{"compound": "TiRb2O3", "space_group": "Cmce", "method": "r2SCAN", "formation energy [eV/atom]": -2.62}